Computed values

compound & space group & case & method & remark & result \\
\hline
Ta$_3$AlC$_2$(0001) covered by TaGe$_2$(0001) & - & - & r²SCAN+rVV10 & - & work of separation 4.67 J/m²; shortest distance across 2.59 Å; contact potential -0.772 eV \\
Al$_2$InP$_3$ & C2/m, #12 & - & GGA-PBEsol & - & volume 22.4 Å³/atom \\
AgLaSnTe$_3$ & P2$_1$/m, #11 & - & r²SCAN+rVV10 and r²SCAN & - & electron Frohlich coupling 0.990; electron polaron binding 17 meV; electron polaron mass 0.70 m_e; hole Frohlich coupling 0.845; hole polaron binding 15 meV \\
Pb3Sn3S2Se4 & P-3m1 & +0.75% uniaxial strain along [1-100] & GGA-PBEsol & without LO-TO splitting & highest zone-center phonon 224 cm-1 \\